First-principles data

When SiGe (Cm) is calculated with PET-OMat-S (machine-learned potential), the volume of the unit cell is 527.1 Å³, the number of formula units Z is 12 and the volume per atom is 21.96 Å³.

When tetragonal LTB (#110) is calculated with MACE-MPA-0 (a learned potential that was trained on PBE), at its own relaxed structure and not DFT's, the volume of the unit cell is 1012 Å³, the number of atoms in the cell is 104 and the volume per atom is 9.730 Å³.

When L12 TiRh<sub>3</sub> is calculated with PET-OMat-S (machine-learned potential), the volume of the unit cell (4 atoms) is 56.92 Å³.

When cubic TaIrCuAl (#216) is calculated with SCAN, the volume of the unit cell (Z = 4) is 227.3 Å³.

When Hf3Nb5Ru4 (I4/mmm) is calculated with SevenNet-l3i5 (machine-learned potential), the volume of the unit cell is 426.2 Å³ and the number of formula units Z is 2.

When HfRe2 (P63/mmc) is calculated with r2SCAN, the volume of the unit cell (12 atoms) is 204.5 Å³.

We ran PBEsol on vacancy-ordered double perovskite cesium hexachlorotellurate and found that its volume of the unit cell is 1134 Å³ and its number of atoms in the cell is 36.

We ran PBEsol on cubic BaMnWHfO<sub>6</sub> (#216) and found that its volume of the unit cell (40 atoms) is 495.6 Å³ and its volume per atom is 12.39 Å³.

When triclinic Sn<sub>2</sub>HfGe<sub>3</sub>Se<sub>12</sub> (#1) is calculated with MACE-MPA-0 (machine-learned potential), the volume of the unit cell (18 atoms) is 545.4 Å³.

We ran r2SCAN on cubic potassium hexachlorostannate(IV) (#225) and found that its volume of the unit cell (36 atoms) is 999.5 Å³.

We ran optPBE-vdW on hexagonal PdNiP (#189) and found that its volume of the unit cell is 117.2 Å³, its number of atoms in the cell is 9 and its volume per atom is 13.02 Å³.

We ran r2SCAN on tetragonal CaSnS<sub>2</sub> (#123) (remark: doubtful: the k-mesh, or the interpolation on it, may be too coarse) and found that its volume of the unit cell is 95.65 Å³ and its number of formula units Z is 1.